Ca4(CN2)N2 (space group Pnma), Mg on Ca's site, site 4c at 0.11 0.25 0.17, in the growth that favours it most by r2SCAN with HSE06 band edges → formation energy for E$_F$ in the middle of the band gap 0.10 eV
Au$_3$NbTe$_4$ (space group P$\bar{4}$3m, no. 215), niobium interstitial, at the chemical potential limit most favorable to the defect by r2SCAN+rVV10 with HSE06 band edges → formation energy for E$_F$ in the middle of the band gap 3.27 eV
CaO$_5$Te$_2$ (space group P2$_1$/c, no. 14), antimony-for-tellurium substitution, at (0.35, 0.14, 0.49), Wyckoff 4e, for the growth condition that minimizes the defect's E$_f$ by r2SCAN with HSE06 band edges → formation energy for E$_F$ in the middle of the band gap 0.86 eV
ordered Ga$_{0.75}$Al$_{0.25}$N (space group Cm, no. 8), silicon-for-aluminum substitution, at the chemical potential limit most favorable to the defect by r2SCAN with HSE06 band edges (remark: further charges may be stable) → formation energy for E$_F$ in the middle of the band gap -0.32 eV